Calculated properties

| Formula | Symmetry | System | Functional | Remark | Formation energy with Fermi level in mid gap [eV] |
|---|---|---|---|---|---|
| Ca₄NiO₆ | No. 167 | chlorine replacing oxygen, equilibrated with the crystal's decomposition phases | r²SCAN with HSE06 band edges | further charges may be stable | 2.28 |
| YScO3 | Ibca | Pm on Y's site, site 8e at 0 0.25 0.04, in the growth that favours it most | r²SCAN with HSE06 band edges | further charges may be stable | 0.44 |
| Ba5Ta4O15 | P-3m1 | Ba vacancy, site 1a at 0 0 0, in the growth that favours it most | r²SCAN with HSE06 band edges | - | 0.85 |
| zincblende ZnSe | No. 216 | aluminum replacing zinc, growth conditions giving the lowest defect formation energy | r²SCAN with HSE06 band edges | - | -0.31 |
| stannite-type Cu₂ZnSnS₄ | - | copper vacancy, growth conditions giving the lowest defect formation energy | r²SCAN with HSE06 band edges | - | 0.51 |
| AgMgAsO₄ | No. 82 | silicon replacing arsenic, equilibrated with the crystal's decomposition phases | r²SCAN with HSE06 band edges | further charges may be stable | 1.19 |
| CuPt-ordered GaAlAs₂ | - | aluminum vacancy, growth conditions giving the lowest defect formation energy | r²SCAN with HSE06 band edges | further charges may be stable | 2.86 |
| Sn2TeS3 | C2/m | Al on Sn's site, site 4i at 0.25 0 0.5, in the growth that favours it most | r²SCAN+rVV10 with HSE06 band edges | - | 1.00 |
| MgCdTe₂ | No. 115 | antisite magnesium on the cadmium sublattice, growth conditions giving the lowest defect formation energy | r²SCAN+rVV10 with HSE06 band edges | - | -0.01 |
| La₃YSe₆ | No. 14 | selenium vacancy, site 4e, (x, y, z) = (0.26, 0.68, 0.08), μ limit with the lowest defect E_form | r²SCAN+rVV10 with HSE06 band edges | - | 1.31 |
| SnTe | No. 62 | magnesium replacing tin, growth conditions giving the lowest defect formation energy | r²SCAN+rVV10 with HSE06 band edges | - | 0.74 |
| β-Y2Si2O7 | C2/m | Ni on Y's site, in the growth that favours it most | r²SCAN with HSE06 band edges | - | 0.69 |
| low-temperature monoclinic BaBiO₃ | No. 14 | bismuth vacancy, Wyckoff 2d, x = 0.5, y = 0, z = 0.5, most favourable chemical potentials for this defect | r²SCAN with HSE06 band edges | further charges may be stable | 1.42 |
| MgMoTeO₆ | No. 18 | antimony replacing tellurium, growth conditions giving the lowest defect formation energy | r²SCAN+rVV10 with HSE06 band edges | further charges may be stable | 1.57 |
| In₃AlAs₄ | No. 215 | silicon replacing aluminum, growth conditions giving the lowest defect formation energy | r²SCAN+rVV10 with HSE06 band edges | further charges may be stable | 0.15 |
| Sr₂SnO₄ | No. 64 | antisite tin on the strontium sublattice, growth conditions giving the lowest defect formation energy | r²SCAN with HSE06 band edges | further charges may be stable | 1.32 |